Computed values

## Cd2OSe (I-42d)
SevenNet-l3i5+D3(BJ) (machine-learned potential) results
formation enthalpy: -0.8 eV atom⁻¹